formula	space group	system	method	specific surface energy [J/m2]
monoclinic Sn2Li2S3	C2/m, monoclinic	(110)-oriented surface	r2SCAN+rVV10	0.34